DFT results

compound	space group	system	method	remark	result	measured
Sr$_3$PbTi$_2$O$_9$	P-3m1, no. 164	using the Sr$_3$PbSn$_2$O$_9$ cell parameters	HSE06+BSE	-	binding energy of the lowest direct exciton 0.435 eV; reflectance at 589 nm 18.13 %; refractive index at 589 nm 2.483	-
CaHF	P4/nmm, no. 129	-	HSE06+BSE	-	binding energy of the lowest direct exciton 0.865 eV; refractive index at 589 nm with excitons 1.846	-
rocksalt CaO	Fm-3m, no. 225	(111)-plane biaxial strain: -1.6%	HSE06+BSE	-	binding energy of the lowest direct exciton 0.477 eV; energy of the lowest bright exciton 5.096 eV; refractive index at 589 nm with excitons 2.045	unstrained CaO (lime, cubic, Fm-3m): refractive index = 1.837 (at 589 nm)
Xe	P6$_3$/mmc, no. 194	-	HSE06+BSE	-	binding energy of the lowest direct exciton 1.512 eV; energy of the lowest bright exciton 5.869 eV; refractive index at 589 nm with excitons 1.574	Xe (fcc, Fm-3m): exciton binding energy = 1.02 eV (Wannier series Rydberg from n>1 states; n=1 exciton deviates, exciton series spectra); Xe (solid, Fm-3m): refractive index = 1.49 (at 488 nm, 60 K)
BaHfSb$_2$O$_8$	P-3m1, no. 164	-	HSE06+BSE	-	binding energy of the lowest direct exciton 1.278 eV; energy of the lowest bright exciton 3.014 eV; onset of strong absorption (10 per μm) 2.923 eV; reflectance at 589 nm 10.33 %; refractive index at 589 nm 1.948	-
PbSnO$_3$	R-3, no. 148	-	HSE06+BSE	-	binding energy of the lowest direct exciton 0.479 eV; energy of the lowest bright exciton 3.776 eV; onset of strong absorption (10 per μm) 3.586 eV; reflectance at 589 nm 15.95 %; refractive index at 589 nm 2.330	-
CsLiTeO$_4$	F-43m, no. 216	-	HSE06+BSE	-	binding energy of the lowest direct exciton 2.529 eV; energy of the lowest bright exciton 3.464 eV	-
BaCdH$_2$O$_2$F$_2$	Pm, no. 6	-	HSE06+BSE	-	binding energy of the lowest direct exciton 1.090 eV; energy of the lowest bright exciton 3.867 eV; refractive index at 589 nm with excitons 1.697	-
Ba$_2$LaNbO$_6$	I4/m, no. 87	ε_[100] = -0.8%, uniaxial	HSE06+BSE	doubtful	binding energy of the lowest direct exciton 0.617 eV; energy of the lowest bright exciton 4.271 eV; refractive index at 589 nm with excitons 2.234	-
Sn$_3$H$_{12}$GaN	R3m, no. 160	-	HSE06+BSE	-	binding energy of the lowest direct exciton 1.151 eV; energy of the lowest bright exciton 3.808 eV; refractive index at 589 nm with excitons 1.943	-
CaBiO2Cl	Cmcm	on the lattice of PbBiO2Cl	HSE06+BSE	-	binding energy of the lowest direct exciton 0.831 eV; refractive index at 589 nm with excitons 2.164	-
CsGeF$_3$	P2$_1$/m, no. 11	-	HSE06+BSE	-	binding energy of the lowest direct exciton 1.633 eV; energy of the lowest bright exciton 3.277 eV; refractive index at 589 nm with excitons 1.774	-
Y$_2$O$_3$	R-3c, no. 167	-	HSE06+BSE	-	binding energy of the lowest direct exciton 0.546 eV; energy of the lowest bright exciton 5.636 eV; refractive index at 589 nm with excitons 2.057	Y2O3 (Ia-3): refractive index = 1.92 (at 589 nm)
CaO$_3$	Aea2, no. 41	-	HSE06+BSE	-	binding energy of the lowest direct exciton 2.452 eV	-
Ba$_2$MgF$_6$	I4/mmm, no. 139	-	HSE06+BSE	-	binding energy of the lowest direct exciton 1.314 eV; refractive index at 589 nm with excitons 1.621	-
KMgBiCl$_6$	P312, no. 149	at 3 GPa	HSE06+BSE	-	binding energy of the lowest direct exciton 0.960 eV; energy of the lowest bright exciton 4.078 eV; refractive index at 589 nm with excitons 2.030	-
CClAs	I4mm	at 1.5 GPa	HSE06+BSE	-	binding energy of the lowest direct exciton 2.224 eV	-
rhombohedral silver fulminate (AgNCO)	-	-	HSE06+BSE	-	binding energy of the lowest direct exciton 0.945 eV; energy of the lowest bright exciton 3.440 eV; refractive index at 589 nm with excitons 2.064	-
C$_5$N$_4$	R3c, no. 161	(11-20)-plane biaxial strain: +1%	HSE06+BSE	-	binding energy of the lowest direct exciton 3.358 eV; energy of the lowest bright exciton 5.454 eV; onset of strong absorption (10 per μm) 5.326 eV; reflectance at 589 nm 6.096 %; refractive index at 589 nm 1.656	-
pseudobrookite-type Al$_2$TiO$_5$	-	ε_[010] = +2.4%, uniaxial	HSE06+BSE	-	binding energy of the lowest direct exciton 1.059 eV; energy of the lowest bright exciton 3.960 eV; refractive index at 589 nm with excitons 2.053	unstrained Al2TiO5 (orthorhombic, Cmcm): refractive index = 1.98 (at 589 nm, least principal value)
C6H8In2O4	P-1	-	HSE06+BSE	-	binding energy of the lowest direct exciton 1.110 eV; energy of the lowest bright exciton 3.442 eV; refractive index at 589 nm with excitons 2.073	-
ordered Ba$_{0.25}$Sr$_{0.75}$O$_2$	Fmmm, no. 69	ε_[001] = -3%, uniaxial	G0W0+BSE	-	binding energy of the lowest direct exciton 1.954 eV; refractive index at 589 nm with excitons 1.718	-
Sr2YSbO6	C2/m	-	G0W0+BSE	-	binding energy of the lowest direct exciton 0.785 eV; refractive index at 589 nm with excitons 1.910	-
TeCl$_3$	Cm, no. 8	-	HSE06+BSE	-	binding energy of the lowest direct exciton 1.428 eV; energy of the lowest bright exciton 2.571 eV	-